Computed values

Q: What does r2SCAN+rVV10 give for triclinic CuIBr5 in P-1, #2?
A: The magnetization M is 0.00 μB per atom.

Q: What does r2SCAN+U give for monoclinic Mn2Ge2O7 in C2/m, #12 (remark: elastically unstable)?
A: The C11 is 282 GPa, the C12 is 108 GPa, the C13 is 123 GPa, the C22 is 154 GPa, the C23 is 93.3 GPa and the C33 is 209 GPa.

Task: estimate the r2SCAN with spin–orbit coupling result for monoclinic Mn2Pd5Au5 in C2/m, #12.
Answer: magnetocrystalline anisotropy coefficient 0.18 MJ/m³, magnetocrystalline anisotropy energy 0.11 meV per magnetic atom, magnetocrystalline anisotropy field μ₀H_A 0.81 T, magnetic hardness parameter κ 0.84, theoretical maximum energy product 65 kJ/m³ and spin-only magnetisation 0.57 T

Task: estimate the PBEsol result for cubic Cs3SO4Cl in P-43m, #215.
Answer: min. optical phonon freq. at Γ (imag. as negative) -26.16 1/cm, relative permittivity ε_r (electronic contribution, averaged over directions) 2.413, static refractive index n(0) averaged over directions 1.553 and birefringence (n_e − n_o) 0.000

Q: What does r2SCAN give for LuTiGa in P4/nmm?
A: The electronic DOS in a window of about ±0.2 eV centered on the Fermi energy is 0.901 states/eV per atom, the isotropically averaged Drude plasma energy is 2.846 eV, the in-plane Drude plasma frequency is 3.150 eV, the ħω_p,c is 2.112 eV, the ρ × λ (directional average) is 16.95 10⁻¹⁶ Ω m² and the in-plane ρ_0 × λ (⊥ c) is 14.77 10⁻¹⁶ Ω m².

Task: estimate the HSE06 result for monoclinic ScCuSnS3 in P21/m, #11.
Answer: min. optical phonon freq. at Γ (imag. as negative) 46.95 1/cm

Task: estimate the r2SCAN result for tetragonal Mg6CuAg in I4/mmm, #139.
Answer: (ρλ)_max (worst transport axis) 12.9 ×10⁻¹⁶ Ω m²

Task: estimate the PBEsol result for tetragonal TaNi2Zn3 in P4/mmm, #123.
Answer: V/N 12.8 Å^3/atom